Calculated properties

Formula, Symmetry, Functional, Result
RbFeS2, C2/c, r2SCAN+rVV10, average net Bader charge per Rb atom 0.84 e; average net Bader charge per Fe atom 1.10 e; average net Bader charge per S atom -0.97 e
BiEu2Ba2SbO, I4mm, r2SCAN+rVV10, average net Bader charge per Ba atom 1.28 e; average net Bader charge per Eu atom 1.32 e; average net Bader charge per Bi atom -1.83 e; average net Bader charge per Sb atom -1.89 e; average net Bader charge per O atom -1.47 e
Pt2CuSn, I4/mmm, r²SCAN, average net Bader charge per Pt atom -0.67 e; average net Bader charge per Cu atom 0.30 e; average net Bader charge per Sn atom 1.04 e
thallium lanthanum magnesium bromide (TlLaMgBr6), P-31c, r2SCAN+rVV10, average net Bader charge per Tl atom 0.73 e; average net Bader charge per La atom 2.03 e; average net Bader charge per Mg atom 1.72 e; average net Bader charge per Br atom -0.74 e
thallium zinc bromide (Tl3ZnBr5), I4/mcm, r2SCAN+rVV10, average net Bader charge per Tl atom 0.70 e; average net Bader charge per Zn atom 1.01 e; average net Bader charge per Br atom -0.62 e
Rh5Mg2SiP2, P4/mbm, r²SCAN, average net Bader charge per Mg atom 1.66 e; average net Bader charge per Rh atom -0.59 e; average net Bader charge per Si atom 0.35 e; average net Bader charge per P atom -0.35 e
niobium tungsten boride (NbWB), Cmcm, r²SCAN, average net Bader charge per Nb atom 1.21 e; average net Bader charge per W atom -0.17 e; average net Bader charge per B atom -1.04 e
scandium sesquitelluride, P-31c, r2SCAN+rVV10, average net Bader charge per Sc atom 1.69 e; average net Bader charge per Te atom -1.12 e
sodium lead uranium fluoride (Na2PbUF8), Pmmm, r2SCAN+U, average net Bader charge per Na atom 0.92 e; average net Bader charge per Pb atom 1.62 e; average net Bader charge per U atom 2.88 e; average net Bader charge per F atom -0.79 e
lithium scandium zirconium sulfide (LiScZrS4), Imma, r²SCAN, average net Bader charge per Li atom 0.89 e; average net Bader charge per Sc atom 1.89 e; average net Bader charge per Zr atom 2.24 e; average net Bader charge per S atom -1.25 e
copper gold germanide (Cu6Au5Ge), Immm, r²SCAN, average net Bader charge per Cu atom 0.31 e; average net Bader charge per Au atom -0.38 e; average net Bader charge per Ge atom 0.03 e
C12H32Er2O22, P-1, r2SCAN+rVV10, average net Bader charge per Er atom 2.30 e; average net Bader charge per H atom 0.42 e; average net Bader charge per C atom 0.83 e; average net Bader charge per O atom -1.28 e
yttrium gold germanide (YAu2Ge), Cmcm, r²SCAN, average net Bader charge per Y atom 1.83 e; average net Bader charge per Au atom -0.85 e; average net Bader charge per Ge atom -0.13 e
Rb2CdP2S6, P21/c, r2SCAN+rVV10, average net Bader charge per Rb atom 0.85 e; average net Bader charge per Cd atom 1.00 e; average net Bader charge per P atom 1.35 e; average net Bader charge per S atom -0.90 e
lanthanum indium germanide (La4InGe2), I-42d, r²SCAN, average net Bader charge per La atom 1.32 e; average net Bader charge per In atom -1.59 e; average net Bader charge per Ge atom -1.84 e
La3NiPt, C2/m, r²SCAN, average net Bader charge per La atom 1.01 e; average net Bader charge per Ni atom -1.20 e; average net Bader charge per Pt atom -1.84 e
intermetallic Mg4Pd3Pt, R-3m, r²SCAN, average net Bader charge per Mg atom 1.60 e; average net Bader charge per Pd atom -1.43 e; average net Bader charge per Pt atom -2.09 e
magnesium platinum germanide (Mg8Pt2Ge), C2/m, r²SCAN, average net Bader charge per Mg atom 1.48 e; average net Bader charge per Pt atom -4.39 e; average net Bader charge per Ge atom -3.06 e
H6Si2O, P212121, r2SCAN+rVV10, average net Bader charge per H atom -0.69 e; average net Bader charge per Si atom 2.93 e; average net Bader charge per O atom -1.70 e
intermetallic La3Ir2PdSn3, P-62m, r²SCAN, average net Bader charge per La atom 1.46 e; average net Bader charge per Ir atom -1.57 e; average net Bader charge per Pd atom -0.97 e; average net Bader charge per Sn atom -0.08 e
yttrium aluminum nitride (Y9Al3N2), P-3m1, r²SCAN, average net Bader charge per Y atom 1.32 e; average net Bader charge per Al atom -2.33 e; average net Bader charge per N atom -2.09 e
calcium hafnium arsenide (CaHfAs2), R-3m, r²SCAN, average net Bader charge per Ca atom 1.41 e; average net Bader charge per Hf atom 1.89 e; average net Bader charge per As atom -1.65 e
intermetallic Y3Co2Cu, P4/mmm, r²SCAN, average net Bader charge per Y atom 1.44 e; average net Bader charge per Co atom -1.49 e; average net Bader charge per Cu atom -1.34 e
intermetallic Zr2CoPd, C2/m, r²SCAN, average net Bader charge per Zr atom 1.46 e; average net Bader charge per Co atom -1.51 e; average net Bader charge per Pd atom -1.42 e
barium nickel silicide (BaNiSi), P4/nmm, r2SCAN+rVV10, average net Bader charge per Ba atom 0.93 e; average net Bader charge per Ni atom -0.58 e; average net Bader charge per Si atom -0.35 e
barium ferrate(VI), Pnma, r2SCAN+U, average net Bader charge per Ba atom 1.70 e; average net Bader charge per Fe atom 1.87 e; average net Bader charge per O atom -0.89 e
intermetallic NbW6Mo, Cmmm, r²SCAN, average net Bader charge per Nb atom 0.82 e; average net Bader charge per W atom -0.16 e; average net Bader charge per Mo atom 0.12 e
sodium gallium phosphide (Na7Ga2P5), P21/m, r²SCAN, average net Bader charge per Na atom 0.81 e; average net Bader charge per Ga atom 0.73 e; average net Bader charge per P atom -1.43 e
ScZr2Cu, I4/mmm, r²SCAN, average net Bader charge per Sc atom 1.33 e; average net Bader charge per Zr atom 0.04 e; average net Bader charge per Cu atom -1.41 e
C9H8AgN5O3S2, P21, r2SCAN+rVV10, average net Bader charge per Ag atom 0.63 e; average net Bader charge per C atom 0.45 e; average net Bader charge per O atom -0.57 e; average net Bader charge per N atom -0.86 e; average net Bader charge per H atom 0.12 e; average net Bader charge per S atom 0.17 e
Sr2MgSn2, C2/m, r²SCAN, average net Bader charge per Sr atom 1.33 e; average net Bader charge per Mg atom 1.37 e; average net Bader charge per Sn atom -2.02 e
C19H16FN3O, P-1, r2SCAN+rVV10, average net Bader charge per C atom 0.13 e; average net Bader charge per H atom 0.07 e; average net Bader charge per O atom -1.20 e; average net Bader charge per N atom -0.55 e; average net Bader charge per F atom -0.69 e